## Ga2 Ge2 O7 (space group P21/c)
r2SCAN meta-GGA results
B/G ratio: 2.09
speed of sound (longitudinal): 6.20 km s⁻¹
v_t: 3.35 km s⁻¹
average elastic wave velocity v_m: 3.74 km s⁻¹
T_D: 487 K
minimum lattice thermal conductivity κ_min: 1.4 W/m-K